DFT results

At the DFT-r2SCAN level, CuTcO4 (P-1, no. 2) shows a volume of the conventional unit cell of 127.2 Å³ and a number of formula units Z of 2.
At the DFT-PBEsol level, MnFePtNi (Pmmm, no. 47) (remark: not the ground state) shows a volume of the conventional unit cell (Z = 1) of 48.32 Å³.
At the DFT-r2SCAN level, BaCu2InSe3S (Cm) shows a volume of the conventional unit cell (Z = 2) of 394.1 Å³ and a volume per atom of 24.63 Å³.
According to DFT-r2SCAN, HfTi3N4 (P4/mmm, no. 123) has a volume of the conventional unit cell of 81.01 Å³ and a number of atoms in the cell of 8.
At the r2SCAN+rVV10 level, In4SeS5 (Pmmn) shows a volume of the conventional unit cell of 486.2 Å³ and a number of formula units Z of 2.
According to DFT-r2SCAN, BaAuGe2 (Cmcm, no. 63) has a volume of the conventional unit cell (Z = 4) of 396.2 Å³.
At the MACE-MPA-0 (machine-learned potential) level, GeSi9 (I-4, no. 82) shows a volume of the conventional unit cell of 414.1 Å³, a number of atoms in the cell of 20 and a volume per atom of 20.70 Å³.
According to EAM (force field), AgCuTi2 (P3m1, no. 156) has a volume of the conventional unit cell of 66.15 Å³ and a number of atoms in the cell of 4.
At the DFT-r2SCAN level, Ga3VO7 (C2, no. 5) shows a volume of the conventional unit cell (22 atoms) of 234.5 Å³.
According to DFT-PBEsol, W3MoO12 (P4/mmm, no. 123) has a volume of the conventional unit cell of 220.2 Å³ and a number of formula units Z of 1.
At the DFT-PBE level, reidite (ZrSiO4) (I4_1/a, no. 88) shows a volume of the conventional unit cell (Z = 4) of 241.7 Å³.
According to DFT-PBEsol, Na2Li2OS (R-3m, no. 166) has a volume of the conventional unit cell (hexagonal axes, Z = 3) of 287.6 Å³ and a volume per atom of 15.98 Å³.
At the SCAN level, Rb2TeCl4Br2 (I4/mmm, no. 139) shows a volume of the conventional unit cell of 567.9 Å³ and a number of formula units Z of 2.
At the DFT-r2SCAN level, Ba3GeTeS4 (R3m, no. 160) shows a volume of the conventional unit cell (hexagonal axes) of 868.9 Å³ and a number of atoms in the cell of 27.
At the RPBE level, CoNiSi4 (P4/nmm, no. 129) shows a volume of the conventional unit cell of 158.5 Å³ and a number of formula units Z of 2.
According to r2SCANh, Mg2Ga2(CN2)5 (P-1, no. 2) has a volume of the conventional unit cell (Z = 2) of 419.5 Å³ and a volume per atom of 11.04 Å³.